Simulation summary

We ran r2SCAN+U on Ta₂UO₇ (space group No. 74) and found that its modulus of rigidity is 102 GPa and its modulus of elasticity is 250 GPa.

We ran SevenNet-0 (machine-learned potential) on B2 ZnMn (space group No. 221) (remark: without LO-TO splitting) and found that its top zone-centre optical mode is 180 cm-1.

We ran r2SCAN on AcCaAsH₂ (space group No. 63) and found that its energy above the convex hull is 15 meV atom⁻¹, its atomization energy per atom is 3.73 eV/atom, its mass per unit volume is 5.84 g/cm3 and its formation energy E_f calculated with spin–orbit coupling (SOC) is -1.100 eV/atom.

We ran AFQMC on cohesion (with the RPA's size correction) on Mo₂MgN₄ (space group No. 166) and found that its auxiliary-field QMC cohesive energy E_coh is 5.67 eV/atom and its proportion of the cohesion energy arising from correlation effects is 72 %.

We ran r2SCAN and PBEsol+U on InMo4S8 (space group F-43m) and found that its strongest infrared line wavenumber is 277 cm-1, its integrated intensity of the strongest infrared absorption band is 790 km/mol, its infrared intensity sum is 1038 km/mol and its wavenumber of the highest-lying longitudinal polar phonon is 457 cm-1.

When the junction between β-Ga₁.₂₅Al₀.₇₅O₃ and β-Ga₁.₅Al₀.₅O₃, pseudomorphic on β-Ga₂O₃(001) is calculated with a dielectric-dependent hybrid with spin–orbit coupling (remark: this method failed a lab check: barrier for holes), the barrier height for holes going from β-Ga1.25Al0.75O3 to β-Ga1.5Al0.5O3 is -0.094 eV.

We ran r2SCAN on SrZnP (space group Pnma) and found that its mean Sr Bader volume is 19.4 Å³, its mean Zn Bader volume is 21.2 Å³ and its mean P Bader volume is 32.7 Å³.

We ran r2SCAN+rVV10 on Th3As4 (space group I-43d) and found that its Th-projected mean phonon frequency is 97 cm-1 and its As-projected mean phonon frequency is 157 cm-1.